GGA-PBEsol run on GeSi5 [C2/m] finished: cell volume V (24 atoms) = 492.5 Å³
RPBE run on sodium carbonate [C2/m] finished: unit cell volume = 307.3 Å³, number of atoms in the cell = 24
GFN1-xTB (tight binding) run on NbMoSe4 [Pmmn] finished: unit cell volume (Z = 2) = 227.7 Å³, volume per atom = 18.97 Å³
r2SCAN0 run on Ca16CeZr15O48 [P-1] finished: volume of the conventional unit cell (Z = 1) = 1027 Å³
GGA-PBEsol run on VIrSn4 [I4/mcm] finished: unit cell volume (24 atoms) = 491.3 Å³
GGA-PBEsol run on VPd6Al [P4/mmm] finished: cell volume V (Z = 1) = 113.0 Å³, volume per atom = 14.13 Å³
GGA-PBE run on berndtite (tin disulfide) [P-3m1] finished: cell volume V = 82.92 Å³, number of formula units Z = 1
r2SCAN+rVV10 run on chalcopyrite BeSiAs2 [I-42d] finished: unit cell volume (16 atoms) = 301.0 Å³, volume per atom = 18.81 Å³